According to r²SCAN, VTi2C2 (space group Cmcm, #63) has a convex hull distance ΔE_hull of 115 meV atom⁻¹, a cohesive energy of 6.58 eV per atom, a total DOS at the Fermi energy of 0.51 per eV per atom, a band-structure Sommerfeld coefficient γ_band of 6.05 mJ/(mol K²) and a calculated density of 5.28 g/cm3.

According to r²SCAN, ordered YGa0.5Al0.5 (space group Fm-3m, #225) has a convex hull distance ΔE_hull of 98 meV atom⁻¹, a cohesive energy of 4.20 eV per atom, a total DOS at the Fermi energy of 0.37 per eV per atom, a band-structure Sommerfeld coefficient γ_band of 1.72 mJ/(mol K²) and a calculated density of 4.94 g/cm3.

At the r²SCAN level, AlGaIrRu (space group Pmmm, #47) shows a convex hull distance ΔE_hull of 24 meV atom⁻¹, a cohesive energy of 5.66 eV per atom, a total DOS at the Fermi energy of 0.29 per eV per atom, a band-structure Sommerfeld coefficient γ_band of 2.72 mJ/(mol K²), a calculated density of 12.05 g/cm3 and a spin-orbit-corrected formation energy per atom of -0.678 eV per atom.

According to r²SCAN, La2SrSi6 (space group P6/mmm, #191) has a convex hull distance ΔE_hull of 50 meV atom⁻¹, a cohesive energy of 4.75 eV per atom, a total DOS at the Fermi energy of 0.60 per eV per atom, a band-structure Sommerfeld coefficient γ_band of 12.69 mJ/(mol K²) and a calculated density of 4.48 g/cm3.